Simulation summary

compound; space group; method; cell volume V [Å³]; number of formula units Z
tetragonal BaSrHf2O6; P4/mmm, tetragonal; DFT (PBEsol); 141.0; 1